DFT results

DFT (r2SCAN) run on F8MgSc2 (C2/m) finished: εs = 7.8
r2SCAN+rVV10 with HSE06 band edges run on HfS3 (P2_1/m), P(S) center, site 2e at 0.03 0.25 0.83, in the growth that favours it most finished: energy of formation for net charge +3 with the electron chemical potential at the VBM = 0.48 eV, energy of formation for net charge +2 with the electron chemical potential at the VBM = 0.69 eV, energy of formation for net charge +1 with the electron chemical potential at the VBM = 1.11 eV, energy of formation for net charge 0 with the electron chemical potential at the VBM = 2.13 eV, energy of formation for net charge -1 with the electron chemical potential at the VBM = 3.38 eV
hybrid DFT (HSE06) run on α-quartz SiO2 (P3221), C on Si's site next to interstitial Li (remark: C_Si–Li_i can rearrange into a lower defect) finished: E_bind (C(Si)⁰ + Li(i)⁺ ⇌ (C(Si)–Li(i))⁺, energy cost of separating the pair) = 0.16 eV, E_bind (C(Si)⁰ + Li(i)⁰ ⇌ (C(Si)–Li(i))⁰, energy cost of separating the pair) = 1.87 eV
hybrid DFT (HSE06) run on InRbS2 (C2/c), (110)-oriented surface, In-terminated, with 2 S and S beneath, from the bulk band edges finished: CBM depth below vacuum = 2.74 eV
DFT-PBEsol run on CuGe2SrZn (I-4m2) finished: near-Fermi-level density of states (DOS, window half-width ≈ 0.2 eV) = 0.234 states/eV per atom, Hill-averaged shear modulus GH = 45.52 GPa, polycrystalline Young's modulus (Hill) = 113.2 GPa, c11 = 142.3 GPa, c12 = 27.67 GPa, c13 = 47.25 GPa
DFT (r2SCAN) run on Ta3Nb2Fe2 (I4/mmm) finished: free-carrier plasma energy without interband screening = 4.16 eV, minimum principal-axis bare plasma energy ħω_p,min = 2.81 eV, lowest plasmon energy = 20.92 eV, LSPR quality factor −ε′/ε″ (λ = 633 nm) = 0.14, opaque-surface solar absorptance α_sol = 34 %, luminous transmittance of a 10 nm thick film = 16 %
r2SCAN+rVV10, averaged at 300 K run on BeLi2O4Si (C222_1) finished: average hole effective mass = 2.66 m₀
DFT (r2SCAN) run on normal spinel Mg2O4Sn, 119Sn Mössbauer spectroscopy finished: isomer shift at Sn nuclei (CaSnO3 or SnO2 standard) = 0.50 mm/s, Mössbauer quadrupole splitting of tin = 0.00 mm/s
DFT (r2SCAN) run on C3Cr4Ge3Sc2 (C2/c) finished: partial DOS of Sc 3d states at EF per eV and Sc atom = 0.28, partial DOS of Cr 3d states at EF per eV and Cr atom = 0.44, partial DOS of Ge 4s states at EF per eV and Ge atom = 0.021, partial DOS of Ge 4p states at EF per eV and Ge atom = 0.24, partial DOS of C 2p states at EF per eV and C atom = 0.058
DFT (r2SCAN) run on DyO8RbS2 (Pnna), at 600 K finished: median mean free path of heat carriers = 7.7 nm, median phonon group velocity (heat-carrying modes) = 2.0 km s⁻¹, median lifetime of the phonons responsible for heat conduction = 3.7 ps
HSE06 with spin–orbit coupling run on zincblende InP (F-43m), electron carriers finished: Seebeck coefficient α for a doping density of 1e+18/cm³ at 600 K = -281 μV/K, Seebeck coefficient α for a doping density of 1e+19/cm³ at 600 K = -115 μV/K
DFT (r2SCAN) run on O12Rb2TcU3 (R-3m) finished: E_hull = 43 meV per atom, E_coh per atom = 6.07 eV per atom, D_calc = 6.05 g/cm³, SOC-corrected formation energy = -2.882 eV per atom